compound, space group, case, theory, remark, result
SnPb2F8, C2/m, -, r2SCAN with spin–orbit coupling, -, valence spin splitting 0.00 meV; valence spin splitting coefficient α 0.00 eV Å; conduction spin splitting 0.00 meV; conduction spin splitting coefficient α 0.00 eV Å
"NiSi2 on Si(110), with segregated S", -, -, DFT-r2SCAN, -, interface energy 0.75 J/m²
calcium metavanadate, C2/c, -, r2SCAN+U, -, shear modulus 17 GPa; Young's modulus 43 GPa
CmIr2, Fd-3m, -, DFT-r2SCAN, -, absorption of a small sphere in water (400 to 700 nm) 12 μm²/μm³; absorption of a small sphere in water (700 to 1350 nm) 2.9 μm²/μm³
interstitial hydrogen impurity at the interface between Pd(001) and GaAs(001), -, impurity sheet density 1.56×10¹⁴ cm⁻², DFT-HSE06, an idealized interface; the same calculation in r2SCAN failed its lab check on Si and Ge, "energy relative to the main interface site (as an interstitial, in the interior of GaAs) 2.40 eV; energy relative to the main interface site (as an interstitial, in the interface) 0.00 eV; energy relative to the main interface site (as an interstitial, in the interior of Pd) 0.12 eV"
cobalt(II) orthovanadate, Cmc2_1, -, r2SCAN+U, -, isochoric specific heat at 298 K 0.597 J/(g K)
Pm-3m TmAu(111) on Fm-3m SrS(100), -, -, r2SCAN+rVV10, -, shortest distance across 2.70 Å; interface dipole 0.697 eV
"P-3m1 MgBr2(0001) on P63/mmc WS2(0001), fit 2", -, -, r2SCAN+rVV10, -, work of separation 0.230 J/m²; shortest distance across 3.57 Å; interface dipole -0.0126 eV
VNiRb2S4, Fddd, -, DFT-HSE06, -, sizes of the largest moments within atomic spheres (Ni) 0.93 μB; sizes of the largest moments within atomic spheres (V) 0.17 μB
Ga4PAs2Sb, R3m, -, PET-OMAD-S (machine-learned potential), -, elastic constant C44 31.25 GPa; Poisson's ratio (Hill average) 0.261; Vickers hardness (empirical estimate) 5.316 GPa; longitudinal speed of sound in a polycrystal 4.592 km/s; transverse speed of sound in a polycrystal 2.612 km/s; elastic Debye temperature 302.3 K
AuPd5Y6, Immm, -, DFT-r2SCAN, -, states at the Fermi level per eV per atom of its element (Y 4d) 0.74; states at the Fermi level per eV per atom of its element (Pd 4d) 0.19; states at the Fermi level per eV per atom of its element (Au 5d) 0.097
GaZn2PN4, I-4, -, DFT-r2SCAN, -, volume 11 Å³ per atom
AuLaSe2, Pbcm, -, r2SCAN+rVV10, -, energy above hull 52 meV/atom; cohesive energy 4.84 eV/atom; density 8.29 g/cm³; formation energy with spin-orbit coupling -1.474 eV/atom
Ni7Si, Fm-3m, -, DFT-r2SCAN, -, calculated band gap 0.0 eV
amorphous Si59Al41 oxynitride with 38% N, -, -, r2SCAN+rVV10, a learned potential made the glass, density 2.938 g/cm³; Young's modulus 164.150 GPa; mean coordination of the cations 4.185; mean bond length 1.756 Å; formation energy -2.265 eV/atom
Ca3H5Cl, Cmcm, -, DFT-r2SCAN, -, "electrons per atom (filled shells, H 1s) 1.7; band centre from the valence band top (filled shells, H 1s) -2.58 eV; electrons per atom (filled shells, Cl 3p) 5.8; band centre from the valence band top (filled shells, Cl 3p) -4.74 eV"